Calculated properties

According to r2SCAN+rVV10, monoclinic Pd2BaSe4 in P21/m has a C11 of 75.0 GPa, a C12 of 39.3 GPa, a C13 of 41.7 GPa, a C22 of 81.4 GPa, a C23 of 31.1 GPa and a C33 of 54.0 GPa.
At the r2SCAN+rVV10 and r2SCAN level, orthorhombic CdSr2As2 in Cmc21 shows a C44 of 24.3 GPa, a C55 of 34.8 GPa and a C66 of 36.1 GPa.